First-principles data

1. CsRb(ClO3)2 in C2/c: DFT (r2SCAN) unit cell volume 846.8 Å³, number of formula units Z 4
2. BeCN₂ in I-4m2, tetragonal: DFT-PBEsol conventional cell volume (Z = 2) 75.21 Å³, volume per atom 9.402 Å³
3. cubic perovskite YAlO₃: DFT-PBEsol cell volume (Z = 1) 49.68 Å³, volume per atom 9.937 Å³
4. MgHg3S2Te2 in Amm2: HISS volume of the conventional unit cell 468.3 Å³, number of atoms in the cell 16
5. MoW₇ in P4/mmm, tetragonal: GFN1-xTB (tight binding) unit cell volume 137.7 Å³, number of atoms in the cell 8
6. CuAl3 in P63/mmc: DFT (LDA) cell volume V 121.3 Å³, number of atoms in the cell 8
7. Li₅HfNAs₂ in P4/mmm, tetragonal: DFT (r2SCAN) unit-cell volume 134.3 Å³, number of formula units Z 1
8. Sn₂TeSe in Pmc2₁, orthorhombic: r2SCAN+rVV10 unit cell volume 239.0 Å³, number of formula units Z 2
9. YPtAu2 in I4/mmm: DFT (r2SCAN) volume of the unit cell 150.4 Å³, number of atoms in the cell 8
10. La₂Ni₂O₃N in Fmmm, orthorhombic: hybrid DFT (HSE06) volume of the unit cell 417.8 Å³, number of formula units Z 4
11. TaTe₄ in P4/mcc, tetragonal: PET-MAD-S 1.6 (machine-learned potential) unit cell volume (10 atoms) 302.9 Å³
12. ZrAg₂Zn₃ in P4/mmm, tetragonal: DFT (r2SCAN) unit-cell volume (6 atoms) 98.70 Å³
13. LaNi₅Al₂ in I4/mmm, tetragonal: DFT-PBEsol cell volume (16 atoms) 213.4 Å³
14. Heusler Ni₂MnIn: r2SCANh cell volume V (16 atoms) 224.6 Å³, volume per atom 14.04 Å³
15. MgO in Fm-3m: rigid-ion Morse (force field) conventional cell volume 76.24 Å³, number of atoms in the cell 8
16. Rb₂CdO₂ in Pbcn, orthorhombic: DFT-PBEsol volume of the unit cell 418.2 Å³, number of formula units Z 4, volume per atom 20.91 Å³